[r2SCAN+U+rVV10] Mn2V3O8 (Pca2_1, no. 29): largest atomic moment = 4.07 μB, magnetisation = 1.06 T, lead of parallel spins over the best other order = 2 meV per magnetic atom
[r2SCAN] Na2CrO2 (P-3m1, no. 164): largest atomic moment = 2.45 μB, magnetisation = 0.00 T, size of the spin polarisation at Fermi level = 0.00 %, lead of parallel spins over the best other order = -13 meV per magnetic atom